DFT results

GGA-PBEsol gives LaBi2O4I (P4/mmm) a volume of the conventional unit cell of 152.3 Å³ and a number of formula units Z of 1.
r²SCAN gives CaC6 (Cmmm) a volume of the conventional unit cell (14 atoms) of 137.2 Å³ and a volume per atom of 9.800 Å³.
r²SCAN predicts that TlOs(PO4)2 (P-3) has a volume of the conventional unit cell of 174.2 Å³ and a number of formula units Z of 1.
optB86b-vdW predicts that TiAg (Pm-3m) has a volume of the conventional unit cell of 34.37 Å³, a number of formula units Z of 1 and a volume per atom of 17.18 Å³.
optB88-vdW gives C15 LuFe2 a volume of the conventional unit cell of 356.9 Å³ and a number of atoms in the cell of 24.
PBE+D3(BJ) gives Sb4Se3S3 (P2/m) a volume of the conventional unit cell of 249.4 Å³, a number of formula units Z of 1 and a volume per atom of 24.94 Å³.
TM predicts that Nb3Al (P4/mmm) has a volume of the conventional unit cell of 69.06 Å³ and a number of formula units Z of 1.
r²SCAN gives Ag3IrF8 (C2) a volume of the conventional unit cell (Z = 4) of 709.9 Å³.
r²SCAN gives YNbO4 (I41/amd) a volume of the conventional unit cell (Z = 4) of 349.7 Å³.
r²SCAN gives La2BeO4 (P21/m) a volume of the conventional unit cell of 191.7 Å³ and a number of formula units Z of 2.
r²SCAN+rVV10 gives Ca2Pd3 (Immm) a volume of the conventional unit cell of 206.3 Å³, a number of formula units Z of 2 and a volume per atom of 20.63 Å³.
r²SCAN+rVV10 gives Sr2NiCuP2 (P-6m2) a volume of the conventional unit cell of 120.1 Å³ and a number of formula units Z of 1.
r²SCAN gives cesium hexabromotungstate(IV) (I4/mmm) a volume of the conventional unit cell (Z = 2) of 641.7 Å³.
rSCAN gives zinc-blende gallium bismuthide (F-43m) a volume of the conventional unit cell of 255.9 Å³ and a number of atoms in the cell of 8.
r²SCAN predicts that TiNiZn2 (Fm-3m) has a volume of the conventional unit cell of 209.8 Å³, a number of atoms in the cell of 16 and a volume per atom of 13.11 Å³.
LDA gives AsSeCl (P3m1) a volume of the conventional unit cell of 67.63 Å³ and a number of atoms in the cell of 3.
GGA-PBEsol gives LiZn (P42/mmc) a volume of the conventional unit cell of 112.7 Å³ and a number of formula units Z of 4.
MACE-MPA-0 (machine-learned potential) predicts that ordered GeS1.5Te0.5 (Ima2) has a volume of the conventional unit cell (24 atoms) of 525.5 Å³.
r²SCAN+D4 predicts that Li4OI2 (I4/mmm) has a volume of the conventional unit cell (Z = 2) of 259.7 Å³.
r²SCAN predicts that Ag4Al (C2/m) has a volume of the conventional unit cell of 167.8 Å³ and a number of atoms in the cell of 10.
r²SCAN+D3(BJ)-ATM predicts that C12H16CdN2Se8 (C2/m) has a volume of the conventional unit cell of 1178 Å³, a number of atoms in the cell of 78 and a volume per atom of 15.10 Å³.
GGA-PBE predicts that K2SrFeH6 (Fm-3m) has a volume of the conventional unit cell of 533.6 Å³, a number of formula units Z of 4 and a volume per atom of 13.34 Å³.
r²SCAN gives YTiSbO6 (P312) a volume of the conventional unit cell (Z = 1) of 112.5 Å³.
BEEF-vdW gives Ba3SrNi4Si4 (I4mm) a volume of the conventional unit cell (24 atoms) of 633.9 Å³.